{"formula": "α-caesium chloride", "observed": "shear modulus = 9.91 GPa (CsCl structure, polycrystal, 298 K, Voigt-Reuss-Hill average of single-crystal constants, from single-crystal elastic constants), Young's modulus = 25 GPa (cubic, 293 K, polycrystal average from single-crystal data), C11 = 36.4 GPa (single crystal, 293 K, ultrasonic), C12 = 9 GPa, C44 = 8 GPa (CsCl structure, single crystal, 298 K, adiabatic, ultrasonic)", "xc": "DFT (PBEsol)", "shear modulus (Hill average) [GPa]": 10.94, "Young's modulus (Hill average) [GPa]": 27.45, "elastic constant C11 [GPa]": 37.66, "elastic constant C12 [GPa]": 9.15, "elastic constant C44 [GPa]": 9.15}
{"formula": "Al2Ga2As3Sb", "sg": "Pmm2", "xc": "PET-MAD-S 1.6 (machine-learned potential)", "shear modulus (Hill average) [GPa]": 36.77, "Young's modulus (Hill average) [GPa]": 92.24, "highest zone-centre vibration of the computed cell [cm⁻¹]": 360.7, "energy of mixing from Al4As3Sb and Ga4As3Sb in the Pmm2 structure [meV/atom]": 3.090, "Poisson's ratio (Hill average)": 0.254, "Vickers hardness (empirical estimate) [GPa]": 5.552}
{"formula": "LiRhIn2", "sg": "Fm-3m", "xc": "PET-OMAD-S (machine-learned potential)", "shear modulus (Hill average) [GPa]": 37.94, "Young's modulus (Hill average) [GPa]": 100.8, "elastic constant C11 [GPa]": 118.5, "elastic constant C12 [GPa]": 87.44, "elastic constant C44 [GPa]": 67.98, "Poisson's ratio (Hill average)": 0.328}
{"formula": "In2BPAs2", "sg": "I-4m2", "xc": "SevenNet-0 (machine-learned potential)", "shear modulus (Hill average) [GPa]": 11.10, "Young's modulus (Hill average) [GPa]": 31.33, "elastic constant C11 [GPa]": 83.25, "elastic constant C12 [GPa]": 35.77, "elastic constant C13 [GPa]": 48.83, "elastic constant C33 [GPa]": 101.1}